{"compound": "Ag4 Mg5 Zr1", "space_group": "P4/mmm", "method": "r2SCAN meta-GGA", "slope of ln(magnetic moment) vs. ln(volume)": 1.17, "K [GPa]": 70.0}